{"formula": "terbium silver sulfide TbAgS2", "sg": "P-42_1m", "xc": "PBEsol, harmonic", "maximum phonon frequency (PBEsol) [1/cm]": 330, "most negative phonon frequency (PBEsol, 0 if no imaginary modes) [1/cm]": 0, "lowest Γ-point optical phonon frequency (PBEsol, negative if imaginary) [1/cm]": 46, "normalized first moment of the Ag partial phonon DOS (PBEsol) [1/cm]": 78, "single-axis r.m.s. vibration amplitude of silver at 298 K calculated with the PBEsol functional [Å]": 0.135, "single-axis r.m.s. vibration amplitude of silver at 0 K calculated with the PBEsol functional [Å]": 0.0491}
{"formula": "antiperovskite Sc3AlC", "sg": "Pm-3m", "xc": "GGA-PBEsol", "remark": "without LO-TO splitting", "highest phonon wavenumber at q = 0 (without LO–TO splitting) [1/cm]": 461}
{"formula": "TaReO2(PO4)2", "sg": "P-1", "xc": "r²SCAN", "maximum magnetic moment on an individual atom [μB]": 0.84, "magnetic polarization J [T]": 0.00, "energy of the lowest non-ferromagnetic order relative to the ferromagnetic state [meV per magnetic atom]": -2}
{"formula": "thorium rhodium boride ThRh2B2", "sg": "I4/mmm", "xc": "r²SCAN", "average volume per atom [Å3/atom]": 15}
{"formula": "Pd3Cu3Sn2", "sg": "P-6m2", "xc": "r²SCAN", "remark": "without LO-TO splitting", "highest phonon wavenumber at q = 0 (without LO–TO splitting) [1/cm]": 216}
{"formula": "Mn2PdBi2", "sg": "P63mc", "xc": "r²SCAN", "ρ_calc [g/cm^3]": 9.19, "energy relative to the most stable decomposition products [meV atom⁻¹]": 56, "atomization energy per atom [eV per atom]": 3.20, "N(EF) [per eV per atom]": 0.27}
{"formula": "barium strontium oxide BaSr4O5", "sg": "Immm", "case": "(010) surface plane, film 5.2 angstroms in thickness", "xc": "GGA-PBEsol", "surface ionisation energy [eV]": 3.4}
{"formula": "CsPt intermetallic", "sg": "P6_3/mmc", "xc": "r2SCAN+rVV10", "average volume per atom [Å3/atom]": 36}